r²SCAN gives the Mn-Co-Al compound Mn3Co4Al (space group I4/mmm) a largest atomic moment of 3.01 μB, a magnetisation of 1.54 T, a size of the spin polarisation at Fermi level of 89 % and a lead of parallel spins over the best other order of 95 meV per magnetic atom. r2SCAN with HSE06 band edges predicts that the tin vacancy in strontium stannate (space group Cmcm) has a transition level above valence band (+2/+1) of 1.22 eV, a transition level below conduction band (+2/+1) of 2.91 eV, a transition level above valence band (+1/0) of 1.36 eV, a transition level below conduction band (+1/0) of 2.77 eV, a transition level above valence band (0/-1) of 1.90 eV and a transition level below conduction band (0/-1) of 2.23 eV.